DFT results

Q: What does PBEsol give for Li$_{2}$Al (Cmcm)?
A: The unit cell volume is 196.5 Å³ and the number of atoms in the cell is 12.